Compound, Symmetry, Theory, DOS(EF) [per eV per atom]
Mg-Ni-Zn compound Mg2NiZn2, C2/c, r2SCAN, 0.35
Y-Zn-Ga compound Y3ZnGa3, C2/m, r2SCAN, 0.42
Pt3Bi2S2 (platinum bismuth sulfide), I2_13, r2SCAN, 0.19
Ba2IrZnN (barium iridium zinc nitride), P4/mmm, r2SCAN+rVV10, 0.44
Mn4Pd4Pt5, I4/m, r2SCAN, 0.55
Ba-La-Zn compound BaLaZn10, Pmmm, r2SCAN, 0.35
Y-Fe-Ga compound YFeGa, C2/m, r2SCAN, 0.59
LaPd7O12 (lanthanum palladium oxide), Im-3, r2SCAN, 0.40
La4Ni3Ge12 (lanthanum nickel germanide), Pmm2, r2SCAN, 0.29
Mo10Si5P, I422, r2SCAN, 0.64
InTi4N3 (indium titanium nitride), P6_3/mmc, r2SCAN, 0.23
ScZr4N, C2/c, r2SCAN, 0.96
Pt9AgZn2, P4/mmm, r2SCAN, 0.80
Pt-Zn-In compound Pt6Zn5In, Immm, r2SCAN, 0.19
Y-Rh-Al compound YRh2Al2, P4/nmm, r2SCAN, 0.49
Ti-Rh-Pt-Al compound Ti2RhPtAl2, P-6m2, r2SCAN, 0.59
CaHfCu2, P4/mmm, r2SCAN, 0.63
V-Mo-Co compound VMoCo6, P-6m2, r2SCAN, 0.33
DyAgGe (dysprosium silver germanide), P-62m, r2SCAN, 0.099
CoFeN2 (cobalt iron nitride), R3m, r2SCAN, 0.52
Mn5Si3 (manganese silicide), Cmmm, r2SCAN, 0.56
Zr3Fe8Ge (zirconium iron germanide), R3m, r2SCAN, 0.38
BaCaIr2N2 (barium calcium iridium nitride), P-4m2, r2SCAN, 0.28
Ca2Ir4Ga3Sn, P-4m2, r2SCAN, 0.40
Pd2CuSb (palladium copper antimonide), Fm-3m, r2SCAN, 0.52
Fe-Cu compound FeCu3, R-3m, r2SCAN, 0.45
CrW2Se4S2, Pc, r2SCAN+rVV10, 0.22
Zr-Cu-Ga-Al compound ZrCuGaAl, Pmmm, r2SCAN, 0.33
La3Sb2Te, Immm, r2SCAN+rVV10, 0.35
Ta-Rh-Ir compound Ta3RhIr2, P4/mmm, r2SCAN, 0.70
La6Pt13In4, Im-3m, r2SCAN, 0.43
CaMnCoGe2 (calcium manganese cobalt germanide), I-4m2, r2SCAN, 0.32